Simulation summary

Formula & Symmetry & Case & Functional & Remark & Mobility μ$_{p}$ of holes in the photodiode material [cm2/V·s] \\
\hline
lanthanum sulfide & Pnma & wavelength: 670, thickness: 2000, diameter: 20, bias: 3, gap: HSE06, bands: semilocal, electron mobility: 30 & AMSET (on r2SCAN's bands) & with an input set by hand & 14.0 \\